First-principles data

Q: What does DFT-r2SCAN give for Hf at infinite dilution in ScNbB4 (Immm, No. 71) (remark: it replaces Nb)?
A: The enthalpy of dissolution per solute atom at saturation is -0.20 eV and the ΔV on adding the solute is 2.4 Å³ per solute atom.

Task: estimate the DFT-r2SCAN result for Sn at infinite dilution in cubic Laves phase LaAl2 (remark: it replaces Al).
Answer: enthalpy of dissolution per solute atom at saturation 0.39 eV and ΔV on adding the solute 8.4 Å³ per solute atom

Q: What does DFT-r2SCAN give for a dilute Al solute in Li15Pd4 (I-43d) (remark: it replaces Li)?
A: The enthalpy of dissolution per solute atom at saturation is 0.26 eV and the ΔV on adding the solute is -0.6 Å³ per solute atom.

Task: estimate the DFT-r2SCAN result for a dilute Ti solute in L12 Ni3Pt (Pm-3m) (remark: it replaces Ni).
Answer: enthalpy of dissolution per solute atom at saturation 0.57 eV, ΔV on adding the solute 3.9 Å³ per solute atom and magnetic moment of the solute atom -0.3 Bohr magnetons

Task: estimate the DFT-r2SCAN result for Al at infinite dilution in Zr3Ti2Ga3 (P6_3/mcm, No. 193) (remark: it replaces Ga).
Answer: enthalpy of dissolution per solute atom at saturation 0.11 eV and ΔV on adding the solute 1.6 Å³ per solute atom

Q: What does DFT-r2SCAN give for a dilute Al solute in CaPdIn2 (Cmcm) (remark: it replaces In)?
A: The enthalpy of dissolution per solute atom at saturation is 0.34 eV and the ΔV on adding the solute is -5.5 Å³ per solute atom.